crystal & space group & functional & result & expt. \\
\hline
GaZnAg2 & Fm-3m, No. 225 & r2SCAN & optical absorption per unit volume of a small spherical particle in water between 400 and 700 nm 9.2 μm²/μm³; optical absorption per unit volume of a small spherical particle in water between 700 and 1350 nm 3.4 μm²/μm³ & - \\
ZnCaOS & Cmc21, No. 36 & r2SCAN & energy above the ground-state hull 24 meV/atom; cohesive energy 4.41 eV atom⁻¹; ρ 3.62 g/cm³ & ZnCaOS (hexagonal, P63mc): density 3.66 g/cm³ (calculated from lattice parameters) \\